CaLaCuSiN4 (space group C2/m)
functional: the learned potential PET-MAD, at its own relaxed structure and not DFT's
equilibrium volume predicted by a machine-learned interatomic potential: 14.12 A^3/atom
MLFF-predicted E_form after MLFF relaxation: -1.005 eV/atom
ML-potential decomposition energy (negative if stable, all structures relaxed with the same potential): 122 meV atom⁻¹

Zr7As8 (space group P4/mmm)
functional: the learned potential PET-MAD, at its own relaxed structure and not DFT's
equilibrium volume predicted by a machine-learned interatomic potential: 21.30 A^3/atom
MLFF-predicted E_form after MLFF relaxation: -1.192 eV/atom
ML-potential decomposition energy (negative if stable, all structures relaxed with the same potential): 65 meV atom⁻¹